Calculated properties

1. Nb7Si [I4/mmm]: MACE-MPA-0 (machine-learned potential) unit-cell volume 278.3 Å³, number of formula units Z 2
2. zinc-blende magnesium sulfide: DFT (PBEsol) cell volume V 180.2 Å³, number of formula units Z 4
3. zircon-type holmium phosphate: r2SCAN meta-GGA cell volume V 282.5 Å³, number of formula units Z 4, volume per atom 11.77 Å³
4. BrCo2P [P-6m2]: DFT (PBEsol) unit cell volume 54.99 Å³, number of formula units Z 1
5. FeCoPd [P3m1]: SevenNet-0 (machine-learned potential) (remark: doubtful: it relaxed to a cell whose proportions differ from the given one's by over 8%) unit cell volume (3 atoms) 38.00 Å³
6. Bi4Rh3 [C2/m]: r2SCAN meta-GGA unit cell volume (Z = 2) 325.4 Å³
7. Ga2IrPt [P4/mmm]: r2SCAN meta-GGA unit-cell volume 57.24 Å³, number of atoms in the cell 4
8. N2OZr2 [C2/m]: MACE-MPA-0 (machine-learned potential) unit-cell volume (20 atoms) 284.8 Å³